crystal; space group; method; result
C15 Bi₂Cs; -; r2SCAN+D4; unit cell volume (Z = 8) 924.2 Å³
orthorhombic NpSr₂Te₄; No. 55; r2SCAN+rVV10; "unit cell volume (Z = 2) 516.2 Å³; volume per atom 36.87 Å³"
TaWAl6; P4/mmm; EAM (force field); unit cell volume (Z = 1) 134.2 Å³
ZnSO4·4H2O; P21/c; r2SCAN+rVV10; "unit cell volume 607.0 Å³; number of atoms in the cell 72"
orthorhombic NiSr₂LiN₂; No. 47; r2SCAN meta-GGA; unit cell volume (Z = 1) 104.3 Å³
orthorhombic Sn₄AgAu; No. 74; r2SCAN meta-GGA; "unit cell volume 1218 Å³; number of atoms in the cell 48; volume per atom 25.37 Å³"
hexagonal Sr₃Li₃P₂Sb; No. 189; r2SCAN meta-GGA; unit cell volume (Z = 1) 216.1 Å³
monoclinic Ga₃Au₃Y; No. 11; r2SCAN meta-GGA; "unit cell volume 264.6 Å³; number of atoms in the cell 14"